Computed values

[HISS] Au₃O₆Tl (C2/m), two-dimensional structure, 2-layer-thick film: computed band gap = 3.76 eV